Q: What does r2SCAN give for TiMoFe4(100) surface (F-43m, cubic)?
A: The γ_surf is 2.70 J/m2.

Task: estimate the r2SCAN+rVV10 result for BaIrAuSb2 (P4/nmm, tetragonal).
Answer: reflectivity (450 nm) 40 %, reflectivity (550 nm) 43 %, reflectivity (633 nm) 45 % and reflectivity (650 nm) 46 %